Q: What does GGA-PBEsol give for InBiGaAlSb$_4$ (space group I$\bar{4}$, tetragonal)?
A: The conventional cell volume is 537.7 Å³ and the number of formula units Z is 2.

Q: What does HSE give for RbLiS (space group P4/nmm, tetragonal)?
A: The conventional cell volume is 141.7 Å³, the number of formula units Z is 2 and the volume per atom is 23.61 Å³.

Task: estimate the r2SCAN+U+rVV10 result for Fe$_7$Si$_3$O$_{10}$(OH)$_8$ (space group P1, triclinic).
Answer: conventional cell volume (36 atoms) 366.8 Å³

Task: estimate the PET-OMAD-S (machine-learned potential) result for HfTiTaN3 (space group P3m1).
Answer: conventional cell volume 62.34 Å³, number of formula units Z 1 and volume per atom 10.39 Å³